First-principles data

With r2SCAN meta-GGA, we obtain for Fe₂LaAsN in No. 63 a n(As 4s) per atom summed over filled states of 1.5, an occupied As 4s band center relative to the Fermi level of -12.37 eV, a n(As 4p) per atom summed over filled states of 3.9, an occupied As 4p band center relative to the Fermi level of -4.52 eV, a n(N 2p) per atom summed over filled states of 4.1 and an occupied N 2p band center relative to the Fermi level of -4.14 eV.